According to r2SCAN meta-GGA, RuTb2Ge2 (C2/m, No. 12) (remark: metallic, and in good metals electrons carry most of the heat) has a bulk over shear modulus of 1.86, a longitudinal sound speed of 4.43 km/s, a transverse sound speed of 2.48 km/s, a mean sound speed of 2.76 km/s, a Debye temperature of 299 K and a minimum lattice thermal conductivity of 0.69 W/(m K). According to r²SCANh, Hf2TiO6 (P42/mnm) has a theoretical least direct gap of 4.05 eV, a theoretical band gap with spin-orbit coupling of 4.01 eV, a density of 7.87 g/cm³ and an energy above competing phases of 51 meV/atom.